Computed values

[r2SCAN] HfN₂OZr (I4mm): wavenumber of the lowest-lying optical phonon at the Brillouin zone centre (negative if imaginary) = 174.4 cm⁻¹, average linear thermal expansion coefficient at room temperature = 0.728 ×10⁻⁶ K⁻¹, macroscopic Grüneisen parameter at room temperature = 0.203, constant-pressure heat capacity (Cp) at room temperature = 92.95 J/(mol K), entropy at 298.15 K = 98.30 J/(mol K)
[PBEsol+DMFT] MnB (Cmcm): electronic specific-heat coefficient γ = 24.10 mJ/(mol K²) [experiment: MnB (Pnma): Sommerfeld coefficient 5.48 mJ/(mol K²)]
[PBEsol+DMFT] Al₃MgRh₄ (Cmmm): electronic specific-heat coefficient γ = 3.392 mJ/(mol K²)
[r2SCAN] AuIn₅Sr (P4/mmm): energy above the convex hull = 74 meV/atom, atomization energy per atom = 2.80 eV atom⁻¹, density of states at the Fermi level = 0.42 per eV per atom, unenhanced Sommerfeld coefficient γ = 6.93 mJ/(mol K²), crystal density = 7.82 g/cm^3, formation enthalpy with spin-orbit coupling = -0.354 eV atom⁻¹
[r2SCAN] Ni₂Al₃-based alloy with site fractions of 4/8 Pd on the Ni sublattice and 1/12 Sb on the Al sublattice (remark: it fails the test of stability): volume change on formation from the elements = -2.15 %, ΔfH = -0.658 eV/atom, energy relative to competing phases = 0.063 eV/atom
[r2SCAN] Ag₆NO₁₁Tl (Fmm2): energy above the convex hull = 0.0 meV/atom, atomization energy per atom = 3.20 eV atom⁻¹, density of states at the Fermi level = 0.45 per eV per atom, unenhanced Sommerfeld coefficient γ = 20.3 mJ/(mol K²), crystal density = 7.00 g/cm^3, formation enthalpy with spin-orbit coupling = -0.286 eV atom⁻¹
[r2SCAN] Ba4Zn3Ge (Pmm2): energy above the convex hull = 71 meV/atom, atomization energy per atom = 2.36 eV atom⁻¹, density of states at the Fermi level = 0.71 per eV per atom, unenhanced Sommerfeld coefficient γ = 13.44 mJ/(mol K²), crystal density = 4.81 g/cm^3
[PBEsol+DMFT at 600 K with a fixed double counting] C₂TaTi (P4/mmm): DMFT magnetic-ion character of the band-edge states (lesser of the two edge values, 0 if there is no gap or a broad band defines it) = 0.00 %, electronic heat capacity coefficient by DMFT = 2.92 mJ/(mol K²)